Calculated properties

At the LDA level, monoclinic Pt$_2$SiGe$_3$ (space group Pm) shows a D(E) averaged from about 0.4 eV below to about 0.4 eV above E$_F$ of 0.366 states/eV per atom. According to r2SCAN+rVV10, cubic KH (100) covered by tetragonal NbPd$_3$ (001) has a shortest interfacial contact distance of 2.01 Å and an interface dipole (ID) of 4.72 eV. According to r²SCAN, triclinic strontium aluminum oxide (Sr$_3$Al$_4$O$_9$) (space group P$\bar{1}$) (600 K) has a lattice heat conductivity of 1.9 W/m·K, a κ$_{lat}$ without phonon-isotope scattering of 1.9 W/m·K, a κ$_L$ at 100 nm grain size of 1.6 W/m·K, a phonon thermal diffusivity D$_{ph}$ of 0.73 mm²/s, a C$_V$ of 2.61 MJ/(m³ K) and a heat-capacity-weighted anharmonic linewidth (% of frequency) of 4.1. At the r²SCAN level, monoclinic Ag$_2$SiTe$_3$ (space group Cc) shows a total magnetic moment per atom of 0.00 Bohr magnetons per atom. According to r²SCAN, a neutral Sr vacancy in SrPt2ZnAl (space group I-4m2) (Sr-rich) has a formation enthalpy of 3.74 eV. At the vdW-DF-cx level, Cl substituting for S (site 1 of 5) in Sn3Pt2S10 (space group C2/m) (1 in 30) (remark: doubtful: it includes the strain energy of another functional's geometry) shows a substitutional energy of -0.23 eV. According to r²SCAN, YbS2 (space group P-1) has a n(Yb 5d) per atom summed over filled states of 1.7, a n(Yb 4f) per atom summed over filled states of 13.5, a barycentre of the filled part of the Yb 4f band referenced to the Fermi energy of -1.00 eV, a n(S 3p) per atom summed over filled states of 4.4 and a barycentre of the filled part of the S 3p band referenced to the Fermi energy of -3.54 eV. At the r2SCAN+rVV10 with HSE06 band edges level, cubic PrCd (110) on cubic AlSb (110) (remark: this method failed a lab check: a barrier's change between two metals on one substrate; 4f levels left out) shows an electron barrier height of 0.782 eV and a hole barrier height of 0.772 eV. At the r²SCAN level, orthorhombic LiSnPS (space group Pca2$_1$) shows a bulk modulus B$_0$ of 38 GPa. At the GAM level, a (001) film of NiPt (about 8 Å thick, with Ru for the outermost Ni) (remark: doubtful) shows a total magnetic moment per atom of 0.94 Bohr magnetons per atom. At the r²SCAN level, tetragonal intermetallic Hf$_2$TaAl (space group P4/mmm) shows a small-sphere absorption in water over the 400–700 nm range of 12 μm²/μm³ and a small-sphere absorption in water over the 700–1350 nm range of 5.8 μm²/μm³. According to r2SCAN+rVV10 with HSE06 band edges, a vacant Cl site (Va$_{Cl}$) in triclinic Rb$_2$(C$_6$HO$_4$Cl$_2$)$_2$(C$_6$H$_2$O$_4$Cl$_2$)·6H$_2$O (space group P$\bar{1}$) (2i site, fractional coordinates 0.12, 0.62, 0.15, in equilibrium with the competing phases the host would decompose into) (remark: further charges may be stable) has a ΔE$_f$(q = +1) with the Fermi energy at the VBM of -0.45 eV. According to r²SCAN, rhombohedral Li$_{16}$Ta$_2$ON$_8$ (space group R$\bar{3}$) (300 K) has a median free path of the heat carriers of 29 nm, a median v$_g$ of heat-carrying phonons of 4.2 km s⁻¹ and a median τ of heat-carrying phonons of 6.8 ps. At the r²SCAN level, triclinic Sr$_6$La$_4$Zn$_3$Ru$_2$O$_{20}$ (space group P1) shows an a-axis hole effective mass of 0.67 m_0 and an out-of-plane hole effective mass (⊥ ab) of 1.7 m_0. According to r2SCAN with spin–orbit coupling, holes in monoclinic HfZrTiPd$_4$As$_4$ (space group Pm) (remark: The undoped crystal's own electrons and holes change the coefficient by 10 μV/K or more up to 10²⁰ per cm³ at 300 K, up to 10²¹ at 600 K and up to 10²¹ at 900 K, and the second set's often at heavier doping and lower temperature too. Those values hang on the overlap, and on giving electrons and holes the same relaxation time. r2SCAN can close a real gap. HSE06 gives these bands no gap) has a S at carrier concentration 1e+18 cm⁻³ and T = 900 K of 24 uV/K, a S at carrier concentration 1e+19 cm⁻³ and T = 900 K of 25 uV/K, a S at carrier concentration 1e+20 cm⁻³ and T = 900 K of 30 uV/K and a S at carrier concentration 1e+21 cm⁻³ and T = 900 K of 61 uV/K. At the r²SCAN level, the (10-17) surface of VFe5AlSi3 (space group R3m) (no spin) (remark: may be polar) shows a γ$_{surf}$ of 2.86 J m⁻². At the PBEsol+DMFT at 600 K with a fixed double counting level, CoNi2Cu2 (space group R-3m) (double counting: fixed, bands: pbesol, kelvin: 600) shows a relative DMFT spectral weight of the magnetic ions at the poorer gap edge (taken as 0 for no gap or a gap set by a wide band) of 0.00 %. At the r2SCAN+rVV10 level, monoclinic TiGeNbTe$_4$ (space group P2$_1$/c) shows a largest site-resolved magnetic moment of 0.27 μB, a saturation magnetization of 0.00 T and an energy advantage of parallel spin alignment over the best alternative arrangement of -10 meV per magnetic atom. At the r²SCAN level, h-YInO$_3$ (600 K) shows a lattice heat conductivity of 6.0 W/m·K, a κ$_{lat}$ without phonon-isotope scattering of 6.1 W/m·K, a κ$_L$ at 100 nm grain size of 4.0 W/m·K, a phonon thermal diffusivity D$_{ph}$ of 2.2 mm²/s, a C$_V$ of 2.78 MJ/(m³ K) and a heat-capacity-weighted anharmonic linewidth (% of frequency) of 4.0. According to HSE06, the (001) facet of monoclinic iron ruthenium oxide (FeRuO$_4$) (space group P2$_1$/c) (outermost layer O, subsurface O and FeRu, from the bulk band edges) has a surface ionization potential of 7.15 eV. At the r2SCAN+rVV10 level, orthorhombic Tl$_2$AgBr$_3$Cl (space group Amm2) shows a total magnetic moment per atom of 0.00 Bohr magnetons per atom. According to HSE06, a neutral Co-on-Si antisite in Fe2Co5Si (space group Pbam) (32-atom cell, from the pure elements) (remark: doubtful: it includes the strain energy of another functional's geometry) has a formation enthalpy of 0.29 eV. According to r²SCAN, tetragonal Au$_2$CdSiTe$_4$ (space group I$\bar{4}$2m) has a lowest zone-center optical phonon frequency (negative if imaginary) of 10.97 1/cm. According to r²SCAN, trigonal intermetallic Mg$_6$Pd$_2$Cu (space group P$\bar{3}$m1) has a ΔH$_f$ of -0.34 eV atom⁻¹. At the r2SCAN+U level, rhombohedral potassium sodium cerium bromide (KNa$_2$CeBr$_6$) (space group R3) shows a total magnetic moment per atom of 0.10 Bohr magnetons per atom. At the r²SCAN level, Nd2Ni2Al (space group Immm) shows a lightness (L*) of 81, a CIELAB a* (+ red, − green) of -2, a CIE 1976 b* coordinate of 4 and a C* value in CIELAB color space of 4. At the r2SCAN+rVV10 shifted to the HSE06 gap level, triclinic C$_9$H$_{14}$ClNO$_4$S$_2$ (space group P$\bar{1}$) shows a refractive index extrapolated to infinite wavelength of 1.73, an optical permittivity ε$_{opt}$ of 2.99, an index of refraction at 589 nm of 1.76, a long-wavelength birefringence of 0.220, a Δn(589 nm) of 0.245 and an Abbe number V$_d$ of 32. According to HSE06 with spin–orbit coupling, electrons in the conduction band of triclinic C$_7$H$_5$NO$_5$Sr (space group P$\bar{1}$) (remark: The electrons are so heavy that they may hop rather than move in bands, which the calculation assumes) has a maximum S²σ/τ at 300 K of 4.7 ×10¹⁰ W/(m K² s), a maximum S²σ/τ at 600 K of 5.0 ×10¹⁰ W/(m K² s) and a maximum S²σ/τ at 900 K of 5.3 ×10¹⁰ W/(m K² s). According to r²SCAN, amorphous Si0.8Hf0.2O2 on Ge7Sn (remark: a learned potential made the glass; this method failed its lab check) has a mass density of the insulator of 3.265 g/cm3 and a gate dielectric optical permittivity ε$_{opt}$ of 2.344. According to r2SCAN+rVV10, triclinic C$_{11}$H$_8$Cl$_4$N$_3$ORe (space group P$\bar{1}$) has a cell volume per atom of 12.5 A^3/atom. At the HSE06 level, AgZnPS3O (space group P1) shows a direction-averaged hole mass m$_h$ (harmonic mean) of 1.088 m_0 and a ΔH$_{mix}$ relative to AgZnPO$_4$ (I$\bar{4}$) and AgZnPS$_4$ (I$\bar{4}$) of 21.22 meV/atom. At the optB88-vdW level, trigonal Cd$_2$SeTe (space group P3m1) shows a cell volume per atom of 32.7 A^3/atom.